GaPO₃Se (P1, No. 1); r2SCAN; electron DOS mass m_de: 0.48 m0; N_C (300 K): 8.3e+18 cm^-3; energy of the next conduction band above the lowest one: 2.23 eV; m_h*: 4.6 m0; m_dh*: 4.9 m0; hole effective density of states (Nv) at 300 K: 2.7e+20 cm^-3
PdPtP (Pnma); r2SCAN; Re(ε) at 633 nm: -3.8; ε_2 at 633 nm: 22
RbKTe₅ (Cm, No. 8); r2SCAN; calculated minimum direct energy gap: 0.740 eV
Hf₂Cr₃Si (P6₃/mmc, No. 194); r2SCAN; calculated band gap including spin-orbit coupling: 0.00 eV
SrPtSnSi₂ (I4mm, No. 107); r2SCAN; ρλ along the worst axis: 23.3 ×10⁻¹⁶ Ω m²
Ba3GaSb3 (Pnma); r2SCAN+rVV10; atomic volume: 37.6 Å³ per atom
Ta₂PdGa₃ (P6₃/mmc, No. 194); r2SCAN; electric field gradient V_zz at Ta: -8.61 ×10²¹ V/m²; tantalum electric field gradient (EFG) asymmetry parameter: 0.00; abs(C_Q) for Ta: 660 MHz; frequency of the uppermost Ta NQR line: 141 MHz; electric field gradient V_zz at Pd: 4.82 ×10²¹ V/m²; palladium electric field gradient (EFG) asymmetry parameter: 0.00
GdCu₂O₄ (I4₁/a, No. 88); r2SCAN shifted to the HSE06 gap; calculated E_onset − E_g: 0.05 eV; optical absorption edge at 10 μm⁻¹ (direct transitions only): 1.94 eV; optical absorption coefficient for vertical transitions at a wavelength of 589 nm: 15 per μm; ideal solar conversion efficiency of a 0.5 micron thick PV cell without phonon-assisted absorption: 21.4 %
CuNbSe₂ (P6₃mc, No. 186); r2SCAN; atomic volume: 18.9 Å³ per atom
CoTaNbSe₆ (Cm, No. 8); r2SCAN+rVV10; atomic volume: 21.7 Å³ per atom
La₅Si₃/Si(111) interface, with Ga segregated at the interface; r2SCAN; areal energy density of the interface: -0.15 J/m^2
AgAlSnTe4 (I-4); r2SCAN; average electron effective mass: 0.40 m0
ordered Mg₀.₅Zn₀.₅FePd₆ (I4/mmm, No. 139); PBEsol+DMFT; largest lasting magnetic moment of any d shell in the paramagnetic regime: 2.897 Bohr magnetons; largest unscreened (instantaneous) d-shell local moment: 3.020 Bohr magnetons
Pd₂CuAu (R3m, No. 160); r2SCAN; E_form: -0.06 eV atom⁻¹
Sc₄CuAgGa₂ (R3̄m, No. 166); r2SCAN; bulk modulus: 90 GPa
AgOF₂ (C2, No. 5); r2SCAN+rVV10; elastic stiffness C11: 12.0 GPa; elastic stiffness C12: 11.5 GPa; elastic stiffness C13: 7.9 GPa; elastic stiffness C22: 37.9 GPa; elastic stiffness C23: 21.5 GPa; elastic stiffness C33: 65.7 GPa